Formula & Symmetry & Method & Other spins edge below the valence band top [eV] & Other spins edge above the conduction band bottom [eV] \\
\hline
monoclinic K2CrNp2S6 & C2/m, no. 12 & r2SCAN+rVV10 & 1.69 & 0.81 \\
triclinic NaSn2MoF8 & P-1, no. 2 & r2SCAN+U & 0.78 & 0.21 \\